First-principles data

r²SCAN predicts that ScTiP (scandium titanium phosphide) in P4/nmm has a cell volume V (Z = 2) of 99.69 Å³.

HISS+SOC predicts that MoTaAlC (molybdenum tantalum aluminum carbide) in P63mc has a cell volume V of 107.9 Å³, a number of atoms in the cell of 8 and a volume per atom of 13.49 Å³.

PET-MAD-S 1.6 (machine-learned potential) predicts that ordered In0.75Ga0.25Sb in P-43m has a cell volume V of 267.3 Å³, a number of atoms in the cell of 8 and a volume per atom of 33.42 Å³.

HSE06 gives Sr2CaSnO (strontium calcium tin oxide) in P4/mmm a cell volume V of 129.0 Å³ and a number of atoms in the cell of 5.

HSE06 gives intermetallic Sc2AgGa2 in P4/mbm a cell volume V (Z = 2) of 191.0 Å³.

r²SCAN gives Ti6O (titanium oxide) in P-31c a cell volume V of 213.1 Å³, a number of formula units Z of 2 and a volume per atom of 15.22 Å³.

r²SCAN predicts that CaPb2TeO6 in C2/c has a cell volume V (Z = 4) of 574.8 Å³ and a volume per atom of 14.37 Å³.

HSE06 predicts that Ba2HgO3 (barium mercury oxide) in R-3m has a cell volume V (hexagonal axes) of 409.1 Å³ and a number of atoms in the cell of 18.

r2SCAN+rVV10 gives Er2RhSi3 (erbium rhodium silicide) in Fmmm a cell volume V of 1772 Å³ and a number of formula units Z of 16.

PBE gives Y2GeSiO7 in Pm a cell volume V of 300.7 Å³ and a number of atoms in the cell of 22.

r²SCAN gives TiSSe in I212121 a cell volume V of 333.0 Å³, a number of formula units Z of 4 and a volume per atom of 27.75 Å³.

r²SCAN predicts that YNiIrSi2 (yttrium nickel iridium silicide) in I-4m2 has a cell volume V of 156.7 Å³ and a number of formula units Z of 2.

PBEsol gives Cs2GeF6 in Fm-3m a cell volume V of 714.9 Å³ and a number of atoms in the cell of 36.

MS2 predicts that antiperovskite Ca3PbO in Pm-3m has a cell volume V (Z = 1) of 114.0 Å³.

SevenNet-0 (machine-learned potential) predicts that Rb2PdPtO4 in P1 has a cell volume V (24 atoms) of 541.7 Å³ and a volume per atom of 22.57 Å³.

r²SCAN gives CuPSe in Pnma a cell volume V of 232.0 Å³, a number of atoms in the cell of 12 and a volume per atom of 19.33 Å³.

LDA gives SiO2 in C2/c a cell volume V of 306.9 Å³, a number of formula units Z of 8 and a volume per atom of 12.79 Å³.

PET-OMat-S (machine-learned potential) gives cubic CsPbBr3 in Pm-3m a cell volume V (Z = 1) of 216.7 Å³ and a volume per atom of 43.33 Å³.

HSE06 gives intermetallic Mo8CuAg in P-1 a cell volume V of 153.3 Å³ and a number of formula units Z of 1.

PET-OMAD-S+D3(BJ) (machine-learned potential) predicts that InAlN2 (indium aluminum nitride) in Pna21 has a cell volume V of 200.0 Å³ and a number of formula units Z of 4.

r²SCAN predicts that Li2VAs2 (lithium vanadium arsenide) in P-3m1 has a cell volume V (Z = 1) of 82.65 Å³.

r²SCAN gives MgHfO3 (magnesium hafnium oxide) in R-3 a cell volume V (hexagonal axes, Z = 6) of 343.8 Å³.

PET-OMat-S (machine-learned potential) predicts that MgMnS2 (magnesium manganese sulfide) in P-4m2 has a cell volume V (4 atoms) of 90.03 Å³.

r2SCAN+rVV10 gives RbSnS4 (rubidium tin sulfide) in P21/c a cell volume V of 1342 Å³ and a number of atoms in the cell of 48.